{"formula": "ScNbSnC", "sg": "P-6m2", "xc": "r2SCAN meta-GGA", "reflectance (λ = 450 nm) [%]": 44, "reflectance (λ = 550 nm) [%]": 52, "reflectance (λ = 633 nm) [%]": 52, "reflectance (λ = 650 nm) [%]": 53}
{"formula": "amorphous As38Ge22Te40", "xc": "r²SCAN+rVV10", "remark": "a learned potential made the glass", "density [g cm⁻³]": 5.20}
{"formula": "Ba2OIF", "sg": "Cmme, orthorhombic", "xc": "r²SCAN+rVV10", "electron m* (∥ a) [m_0]": 0.44, "conduction-band effective mass along c [m_0]": 0.47, "b-axis electron effective mass [m_0]": 1.7}
{"formula": "SrNiTiS3", "sg": "P21/m", "xc": "r2SCAN meta-GGA", "single-crystal elastic constant C11 [GPa]": 95.1, "single-crystal elastic constant C12 [GPa]": 43.5, "single-crystal elastic constant C13 [GPa]": 55.7, "single-crystal elastic constant C22 [GPa]": 153, "single-crystal elastic constant C23 [GPa]": 43.5, "single-crystal elastic constant C33 [GPa]": 129}
{"formula": "wurtzite-derived cadmium germanium nitride", "case": "C_N, site at 0.11 0.16 0.42, multiplicity 4, Wyckoff letter a", "xc": "r²SCAN with HSE06 band edges", "trap level Et − Ev (0/−1) [eV]": 1.48, "trap depth Ec − Et (0/−1) [eV]": 0.78}
{"formula": "ZrCuSi2", "sg": "P4/nmm, tetragonal", "case": "(100) surface plane, thickness t = 7.4 Å", "xc": "DFT (PBEsol)", "theoretical Eg [eV]": 0.00}
{"formula": "MnZn5", "sg": "Amm2", "xc": "r2SCAN meta-GGA", "Fermi-level density of states [per eV per atom]": 0.39}
{"formula": "KScGe2Cl8", "sg": "P-1, triclinic", "xc": "r²SCAN+rVV10", "energy above the ground-state hull [meV per atom]": 48, "E_coh [eV/atom]": 3.65, "density [g cm⁻³]": 2.66}
{"formula": "Cu3AsS3Se", "sg": "I-42m, tetragonal", "case": "random alloy", "xc": "r2SCAN meta-GGA", "atomic volume [Å3/atom]": 18.9}
{"formula": "Ti2GeSi3", "sg": "Pmmn", "case": "Ge and Si on each other's sites, charge: 0", "xc": "r2SCAN meta-GGA", "defect formation energy E_form of a closely spaced antisite pair [eV]": -0.02}
{"formula": "Be2TeSe", "sg": "P-4m2, tetragonal", "xc": "HSE06 hybrid DFT", "theoretical smallest valence-to-conduction band separation at the same k-point [eV]": 2.60, "density [g cm⁻³]": 4.75, "E_compound − E_competing phases [meV per atom]": 41}
{"formula": "AgAlO2", "sg": "Pna21", "xc": "LAK", "conduction-band effective mass [m_0]": 0.39}
{"formula": "Mn4Hg2SeTe5", "sg": "Cm, monoclinic", "xc": "DFT (PBEsol)", "atomic volume [Å3/atom]": 30.6}
{"formula": "manganese(III) fluoride", "sg": "C2/c, monoclinic", "xc": "r²SCAN+U", "magnetic moment [μB per atom]": 1.00}
{"formula": "Ta2Al3C4", "sg": "P63/mmc", "xc": "r2SCAN meta-GGA", "theoretical Eg [eV]": 0.00}
{"formula": "Sr2Co2GaC", "sg": "Immm, orthorhombic", "xc": "r2SCAN meta-GGA", "size of the Co NMR quadrupolar coupling CQ [MHz]": 50.6, "highest Co NQR frequency [MHz]": 10.7, "electric field gradient Vzz at Ga [×10²¹ V/m²]": -12.6, "EFG asymmetry parameter η at the Ga site": 0.57, "size of the Ga NMR quadrupolar coupling CQ [MHz]": 52.0, "highest Ga NQR frequency [MHz]": 27.4}